DFT results

Crystal; Symmetry; System; Functional; Result
AuSc3O6; P-1; temperature: 600 K; DFT (r2SCAN); "cubic-to-harmonic force ratio in percent at classical thermal displacements 21; 4ph percentage of the scattering rate of heat-carrying modes 9; coherences' conductivity κC as a percentage of total lattice thermal conductivity 19"
SiN2; Pa-3; -; DFT (r2SCAN); "lowest zone-center optical phonon frequency (negative if imaginary) 418.6 cm⁻¹; direction-averaged optical dielectric constant 5.204; direction-averaged n(0) 2.281; optical anisotropy Δn (ne − no) 0.000"